Calculated properties

| crystal | space group | functional | unit cell volume [Å³] | number of formula units Z | volume per atom [Å³] |
|---|---|---|---|---|---|
| Mn3Pt | Pm-3n | SevenNet-l3i5 (machine-learned potential) | 111.0 | 2 | 13.88 |